Simulation summary

formula & space group & functional & electronic heat capacity coefficient γ [mJ/(mol K²)] \\
\hline
cubic Cr$_{6}$SiW & Pm$\bar{3}$, cubic & PBEsol+DMFT & 24.808 \\